| formula | space group | case | method | remark | result |
|---|---|---|---|---|---|
| Zn$_{4}$SeS$_{3}$ | R3m, No. 160 | S vacancy (VS), Wyckoff site 3a, x = 0, y = 0, z = 0.56 | DD-RSH-CAM | further charges may be stable | (2+/0) defect level above the top of the valence band 1.58 eV; (2+/0) defect level below the bottom of the conduction band 1.76 eV; (0/−) defect level above the top of the valence band 2.95 eV; (0/−) defect level below the bottom of the conduction band 0.39 eV; (−/2−) defect level above the top of the valence band 3.11 eV; (−/2−) defect level below the bottom of the conduction band 0.23 eV |
| SrAlGe | P-6m2 | - | r²SCAN | - | Sr 4d projected DOS at the Fermi level (states/eV per Sr atom) 0.59; Al 3p projected DOS at the Fermi level (states/eV per Al atom) 0.28; Ge 4s projected DOS at the Fermi level (states/eV per Ge atom) 0.032; Ge 4p projected DOS at the Fermi level (states/eV per Ge atom) 0.17 |
| RhGdNaH$_{6}$ | F$\bar{4}$3m, No. 216 | - | r²SCAN | - | ħω_p (intraband, unscreened) 2.79 eV; lowest-energy plasmon 13.15 eV; solar absorptivity of the opaque material 69 %; fraction of daylight transmitted by a 10-nm-thick film 83 %; mean interband ε″ (800–2500 nm) 9.0 |
| AgNi$_{3}$Hf$_{8}$ | P4/mmm, No. 123 | - | r²SCAN | - | calculated bandgap energy 0.00 eV |